At the HSE06+SOC level, the Ga0.875Al0.125N/Ga0.0625Al0.9375N heterojunction, strained to AlN (0001) (remark: this method failed a lab check: barrier for holes) shows a barrier height for holes going from Ga0.875Al0.125N to Ga0.0625Al0.9375N of 0.740 eV.